Crystal, Symmetry, System, Theory, Remark, Result, measured
C10H8AgN3O2, "P2/c, no. 13", negative charge carriers (e⁻), r2SCAN + SOC, "The undoped crystal's own electrons and holes change the coefficient by 10 μV/K or more up to 10¹⁹ per cm³ at 900 K, and the second set's often at heavier doping and lower temperature too. Those values hang on the gap, and on giving electrons and holes the same relaxation time. r2SCAN usually makes a gap too narrow. HSE06 gives these bands a gap of 2.16 eV", thermoelectric power at 900 K and a carrier density of 1e+19 cm⁻³ -530 μV K⁻¹; thermoelectric power at 900 K and a carrier density of 1e+20 cm⁻³ -375 μV K⁻¹; thermoelectric power at 900 K and a carrier density of 1e+21 cm⁻³ -177 μV K⁻¹, -
Pt3Hf2, "I4/mmm, no. 139", "(1 0 1) slab, half a plane of Pt termination above Pt and Hf", DFT (r2SCAN), -, E_vac − E_F 4.5 eV, -
Mg3N2, Ia-3, "C on N's site, site 8a at 0 0 0, in the growth that favours it most", r2SCAN with HSE06 band edges, -, ΔE_f(q = +3) with the Fermi energy at the VBM 0.87 eV; ΔE_f(q = +2) with the Fermi energy at the VBM 0.62 eV; ΔE_f(q = +1) with the Fermi energy at the VBM 0.88 eV; ΔE_f(q = 0) with the Fermi energy at the VBM 1.88 eV; ΔE_f(q = -1) with the Fermi energy at the VBM 3.66 eV, -
Bi2BaS4, "Cmcm, no. 63", -, r2SCAN+rVV10, -, conduction-band effective mass 0.31 mₑ, -
CeEuN2, R-3m, -, DFT (r2SCAN), -, Ce 5d orbital occupancy per atom 1.6; E_F-referenced center of mass of the occupied Ce 5d partial DOS -2.83 eV; Ce 4f orbital occupancy per atom 0.9; E_F-referenced center of mass of the occupied Ce 4f partial DOS -1.71 eV; Eu 5d orbital occupancy per atom 1.1; E_F-referenced center of mass of the occupied Eu 5d partial DOS -2.43 eV, -
CaSrSbF2, "I4mm, no. 107", -, DFT (r2SCAN), -, width of the photon-energy range with hyperbolic dispersion 2.24 eV; mean interband ε″ (800–2500 nm) 0.05, -
ZnIr9Mn2, "P4/mmm, no. 123", -, DFT (r2SCAN), -, highest spin moment in any atom-centred sphere 3.32 μ_B, -
amorphous Hf58La21Si21 oxide, -, -, r2SCAN+rVV10, a learned potential made the glass; this method failed its lab check; its conductivities tend to be low, κ_AF(300 K) 0.715 W/(m·K); thermal diffusivity (300 K) 0.307 mm²/s, -
Ca4TaN4, P-1, at 600 K, DFT (r2SCAN), -, median MFP of heat-carrying phonons 17 nm; κ-weighted median phonon speed 3.4 km/s; median relaxation time of heat-carrying phonons 5.0 ps, -
NbPtSi, Pnma, "(001) surface, 3.7 Å film", DFT (r2SCAN), -, surface energy γ 2.1 J m⁻², -
CrV3Nb2, "Cmmm, no. 65", -, DFT (PBEsol), -, density of states N(E) averaged over approximately E_F ± 0.4 eV 1.392 states/eV per atom; G_VRH 35.37 GPa; isotropic Young's modulus in the Voigt–Reuss–Hill (VRH) scheme 100.1 GPa; maximum zone-centre vibrational frequency of the computational cell 276.8 cm-1; energy relative to the composition-weighted average of V5Cr and Nb5Cr in their Cmmm forms 45.66 meV atom⁻¹; Hill-averaged Poisson ratio 0.415, -
GaPd2MgLa, "I-4m2, no. 119", -, DFT (r2SCAN), -, reflectance at a wavelength of 450 nm 41 %; reflectance at a wavelength of 550 nm 57 %; reflectance at a wavelength of 633 nm 64 %; reflectance at a wavelength of 650 nm 65 %, -
MoMgCa2O6, "P2_1/c, no. 14", -, DFT (r2SCAN), -, one-dimensional rms displacement of Ca atoms at 298 K 0.085 angstrom; one-dimensional rms displacement of Mg atoms at 298 K 0.069 angstrom; one-dimensional rms displacement of Mo atoms at 298 K 0.058 angstrom; one-dimensional rms displacement of O atoms at 298 K 0.081 angstrom, -
SnCdAg2Se2S2, "Fmm2, no. 42", point defect Vac_S, hybrid DFT (HSE06), further charges may be stable, charge-state transition level (0/2+) referenced to the VBM 0.20 eV; charge-state transition level (0/2+) under the CBM 0.70 eV, -
CrRbTeO6, "P312, no. 149", -, DFT (PBEsol), -, net spin moment 0.1 μB/atom, -
Ti3Sr2O8, "Cmmm, no. 65", -, hybrid DFT (HSE06), -, high-frequency dielectric constant ε_∞ 5.27; lowest zone-center optical phonon frequency -280 cm-1; frequency of the highest optical mode at the Γ point (LO–TO splitting included) 830 cm-1, -
Pd2SrSi, "Cmcm, no. 63", -, DFT (r2SCAN), -, mean atomic volume 20 Å^3/atom, -
trirutile Li2GeF6, -, "point defect O_F, Wyckoff position 4f (0.28, 0.28, 0)", hybrid DFT (HSE06), -, charge-state transition level (0/+) referenced to the VBM 1.67 eV; charge-state transition level (0/+) under the CBM 7.14 eV; charge-state transition level (-/0) referenced to the VBM 4.65 eV; charge-state transition level (-/0) under the CBM 4.16 eV, -
PdAgLiBr6, "P-31c, no. 163", -, r2SCAN+rVV10 shifted to the HSE06 gap, -, refractive index perpendicular to the c axis at 589 nm 2.43; index of refraction along c at a wavelength of 589 nm 2.06, -
AuNaCs, "I4/mmm, no. 139", -, hybrid DFT (HSE06), -, calculated E_g 0.0 eV, -
Na2GeO3, Cmc21, -, r2SCAN shifted to the HSE06 gap, -, index of refraction for a-polarized light (589 nm) 1.64; refractive index along the b axis at 589 nm 1.62; index of refraction along c at a wavelength of 589 nm 1.60, "refractive index = 1.59 (orthorhombic, at 589 nm, single value), refractive index = 1.59 (orthorhombic, at 589 nm)"
Cr2WNb, "Fm-3m, no. 225", -, DFT-LDA, -, lowest zone-centre optic mode frequency (negative when imaginary) 208.7 cm-1, -
Ga5CrY, "P4/mmm, no. 123", -, DFT (r2SCAN), -, compression modulus 76 GPa, -
κ-Mo4Hf9P, -, -, DFT (r2SCAN), -, elastic modulus c11 207 GPa; elastic modulus c12 104 GPa; elastic modulus c13 112 GPa; elastic modulus c33 261 GPa; elastic modulus c44 72.8 GPa, -